DFT results

CoRhZnGa (F-43m) / r2SCAN / unit-cell volume (16 atoms) 204.2 Å³
YCl3 (P63/m) / r²SCAN+rVV10 / unit-cell volume (8 atoms) 188.1 Å³ / volume per atom 23.51 Å³
orthorhombic perovskite KNbO<sub>3</sub> / LDA / unit-cell volume (Z = 2) 123.5 Å³
Ge<sub>2</sub>Si (Pm) / PW91 / unit-cell volume 272.8 Å³ / number of atoms in the cell 12